double perovskite IrMgNd2O6 by r²SCAN (remark: 4f levels left out) → distance to the convex hull 0.0 meV atom⁻¹, density 8.22 g/cm^3, net magnetic moment excluding 4f moments 0.00 μB per formula unit, E_form (SOC) -2.741 eV per atom
C10H5IO3 (P-1) by r2SCAN+rVV10 shifted to the HSE06 gap → refractive index for 589 nm light polarised at an angle of 4° to the b-axis 1.65, refractive index at 589 nm for light polarized at 27° to a 2.12, refractive index (589 nm, 26° from c) 2.35
Cu2Sb2Sr (P4/nmm), neutral V_Sb, site 2b at 0.75 0.25 0.5, Sb-rich by r²SCAN → energy of formation with atoms fixed at their unrelaxed positions 0.95 eV, change in net magnetic moment 0.0 Bohr magnetons
Bi2CoGaO6 (Cm) by r2SCAN+U → K/μ 2.31, longitudinal speed of sound 4.15 km/s, speed of sound (transverse waves) 2.17 km/s, Debye velocity 2.43 km/s, Debye temperature θD 307 K, κph,min 0.85 W m⁻¹ K⁻¹
LiEuGe2 (Pnma) by r²SCAN → main component Vzz of the EFG tensor at Li -0.05 ×10²¹ V/m², (Vxx − Vyy)/Vzz at the Li site 0.64, magnitude of e²qQ/h at the Li site 0.050 MHz, highest NQR transition frequency for Li 0.027 MHz, main component Vzz of the EFG tensor at Eu 8.35 ×10²¹ V/m², (Vxx − Vyy)/Vzz at the Eu site 0.89
Ca3O6Se (R-3) by MACE-MPA-0 (machine-learned potential) → C44 47.64 GPa, VRH Poisson's ratio 0.297, isotropic aggregate VP 6.936 km/s, S-wave velocity of the polycrystalline material 3.724 km/s, Debye temperature from elastic wave velocities 530.6 K
FeCoAl2 (Fm-3m), at 10 GPa by BEEF-vdW (remark: without LO-TO splitting) → highest phonon wavenumber at q = 0 (without LO–TO splitting) 389 cm⁻¹
H4K2Mg (I4/mmm), Na_K by r2SCAN with HSE06 band edges → (2+/0) level relative to the valence band maximum 1.08 eV, (2+/0) level's depth below the conduction band minimum 3.43 eV, (0/1-) level relative to the valence band maximum 4.47 eV, (0/1-) level's depth below the conduction band minimum 0.04 eV
O4PbRa2 (I4/mmm), at 300 K by r²SCAN → 50% thermal conductivity accumulation frequency at 100 nm grain size 62 cm⁻¹, 90% thermal conductivity accumulation frequency at 100 nm grain size 261 cm⁻¹
Cl2CrF4W (C2/m) by HISS → magnetic moment per atom 0.25 μB per atom
Fe4SnTa (F-43m) by r²SCAN → Drude plasma energy ħΩ_p 1.35 eV, rms Fermi velocity ⟨v_F²⟩^(1/2) 2.11 ×10⁵ m/s, electrical resistivity times electron MFP 68.7 ×10⁻¹⁶ Ω m², transport spin polarization Pt 20 %
AgAl2O6P (C2/c) by r²SCAN → main component Vzz of the EFG tensor at P 0.082 ×10²¹ V/m², (Vxx − Vyy)/Vzz at the P site 0.79
CrNi7 (P-6m2) by r²SCAN → magnetic moment per atom 0.95 μB per atom
Bi2O21S6 (P-1), F_O, site 2i at 0.26 0.72 0.44, in the growth that favours it most by r2SCAN with HSE06 band edges → defect formation energy E^f for a mid-gap Fermi level 0.61 eV
C8H7N3O (P21/c) by r2SCAN+rVV10 → electron effective mass 9.70 m0
Fe4SnAs12 (Im-3) by r²SCAN → magnitude of ms(Fe) with SOC 1.21 Bohr magnetons